DFT results

Calculations on Mn2Sn (Pnma) with r2SCAN yield a 3d-projected local density of states at the Fermi level per eV per manganese atom of 0.71, a 5s-projected local density of states at the Fermi level per eV per tin atom of 0.040 and a 5p-projected local density of states at the Fermi level per eV per tin atom of 0.29. With r2SCAN, we obtain for Rh3Pd2 (R-3m) a 4d-projected local density of states at the Fermi level per eV per rhodium atom of 1.25 and a 4d-projected local density of states at the Fermi level per eV per palladium atom of 1.25. With r2SCAN, we obtain for NdFe4Al8 (I4/mmm) a 5d-projected local density of states at the Fermi level per eV per neodymium atom of 0.59, a 3d-projected local density of states at the Fermi level per eV per iron atom of 1.01 and a 3p-projected local density of states at the Fermi level per eV per aluminum atom of 0.20. With r2SCAN, we obtain for Zr6Fe2Pd (Immm) a 4d-projected local density of states at the Fermi level per eV per zirconium atom of 0.92, a 3d-projected local density of states at the Fermi level per eV per iron atom of 0.64 and a 4d-projected local density of states at the Fermi level per eV per palladium atom of 0.24.